Formula  Space group  Theory  Total magnetic moment [μB/formula unit]
FeK₃IF₅  P4/m  r2SCAN+U  0.00